Simulation summary

Q: What does HSE06 give for SrCu$_{2}$GaSn [Imm2]?
A: The lowest optical phonon at the zone centre (negative if imaginary) is 63.31 cm⁻¹.

Q: What does r2SCAN give for L12 YIn$_{3}$?
A: The energy given off on taking up solid Al is 0.00 eV per Al atom and the mass that the first step takes up as Al is 0.0 %.

Q: What does HSE06+SOC give for BiCuSnS$_{4}$ [Imma]?
A: The undoped Seebeck coefficient (c, 300 K) is -242 μV/K, the undoped Seebeck coefficient (c, 600 K) is -149 μV/K and the undoped Seebeck coefficient (c, 900 K) is -139 μV/K.

Q: What does HSE06 give for C$_{10}$H$_{8}$Br$_{2}$CdN$_{2}$ [Pban]?
A: The computed least direct gap is 3.74 eV and the computed band gap with spin-orbit coupling is 3.29 eV.

Q: What does r2SCAN+rVV10 give for Ba8AuSb5 [I-4]?
A: The hole mass (in the ab plane) is 1.1 m_e and the hole mass (along c) is 2.0 m_e.

Task: estimate the r2SCAN+rVV10 result for ErHBr$_{2}$ [R3m].
Answer: distance to the next valence band 0.95 eV

Task: estimate the r2SCAN result for Ag2AuF [R3m].
Answer: shear modulus 23.4 GPa, Young's modulus 65.5 GPa, Poisson ratio 0.40, density 11.6 g/cm³, hydrostatic bulk modulus 108 GPa and universal anisotropy index 1.0

Q: What does r2SCAN give for Na2CaHfO4 [P2/m]?
A: The energy above hull is 38 meV/atom, the cohesive energy is 5.65 eV/atom, the density is 5.33 g/cm³ and the formation energy with spin-orbit coupling is -2.901 eV/atom.

Task: estimate the r2SCAN+rVV10 result for Rb$_{3}$PrTb$_{2}$Te$_{6}$ [C2/m] (remark: 4f levels left out).
Answer: energy above hull 2 meV/atom, density 5.43 g/cm³ and formation energy with spin-orbit coupling -1.646 eV/atom

Task: estimate the LDA result for TlBiTe2 [R-3m].
Answer: formation energy -0.3 eV/atom

Q: What does r2SCAN give for TiO$_{2}$ [Pnma]?
A: The shear modulus is 23 GPa and the Young's modulus is 53 GPa.
When TiO2 (phase not stated) is measured, the Young's modulus is 293 GPa. When TiO2 (rutile, P42/mnm) is measured, the shear modulus is 111 GPa.

Task: estimate the r2SCAN result for SrLaCu2Si2 [P-3m1].
Answer: width of hyperbolic range 0.05 eV and mean interband ε2 from 800 to 2500 nm 27

Task: estimate the SevenNet-l3i5 (machine-learned potential) result for BaPtAuBiSb [P2$_{1}$/m].
Answer: lowest optical phonon at the zone centre (negative if imaginary) 23.37 cm⁻¹

Task: estimate the HSE06 result for Ra$_{2}$NiWO$_{6}$ [Fm$\bar{3}$m].
Answer: computed band gap 4.5 eV

Q: What does r2SCAN+U give for Mn2O(PO4) [P-1]?
A: The mean Bader charge (Mn) is 1.72 e, the mean Bader charge (P) is 3.88 e and the mean Bader charge (O) is -1.46 e.

Q: What does r2SCAN+rVV10 give for Mg$_{3}$Sb$_{2}$ [Fdd2]?
A: The field gradient Vzz (Sb) is 7.16 ×10²¹ V/m², the field gradient's asymmetry (Sb) is 0.38, the quadrupole coupling size (Sb) is 94.1 MHz and the highest NQR line (Sb) is 27.5 MHz.